compound  functional  remark  result
junction between GaAs1−xSbx (x = 0.375) and InxGa1−xAs (x = 0.6875), (001) orientation, at the in-plane lattice constant of InP  HSE06 with spin–orbit coupling  -  conduction band offset E_c(In0.6875Ga0.3125As) − E_c(GaAs0.625Sb0.375) -0.456 eV; valence band offset E_v(GaAs0.625Sb0.375) − E_v(In0.6875Ga0.3125As) 0.297 eV; calculated E_g(GaAs0.625Sb0.375) 0.637 eV; calculated E_g(In0.6875Ga0.3125As) 0.477 eV
junction between KxAg1−xNbO3 (x = 0.5) and BaZrxGe1−xO3 (x = 0.25), (001) orientation, at the in-plane lattice constant of BaZr0.25Ge0.75O3  a dielectric-dependent hybrid with spin–orbit coupling  this method failed a lab check: barrier for electrons  conduction band offset E_c(BaZr0.25Ge0.75O3) − E_c(K0.5Ag0.5NbO3) 1.002 eV
junction between AlP1−xSbx (x = 0.125) and Cd0.125Mg0.875S0.875Te0.125, (110) orientation, at the in-plane lattice constant of Ge  HSE06 with spin–orbit coupling  this method failed a lab check: barrier for electrons  conduction band offset E_c(Cd0.125Mg0.875S0.875Te0.125) − E_c(AlP0.875Sb0.125) 0.232 eV
junction between In0.0625Al0.9375As0.6875P0.3125 and AlAs1−xPx (x = 0.1875), (001) orientation, at the in-plane lattice constant of GaAs  HSE06 with spin–orbit coupling  -  conduction band offset E_c(AlAs0.8125P0.1875) − E_c(In0.0625Al0.9375As0.6875P0.3125) -0.007 eV; valence band offset E_v(In0.0625Al0.9375As0.6875P0.3125) − E_v(AlAs0.8125P0.1875) 0.007 eV; calculated E_g(In0.0625Al0.9375As0.6875P0.3125) 1.959 eV; calculated E_g(AlAs0.8125P0.1875) 1.959 eV